Calculated properties

Within r2SCAN+rVV10, Cs2F6KTl(1 1 0) surface (No. 225) is found to have a surface ionization energy of 7.38 eV.